DFT results

When Ba2Cu2HfS5 [C2/m, no. 12] is calculated with DD-RSH-CAM+SOC, the calculated band gap is 1.4 eV.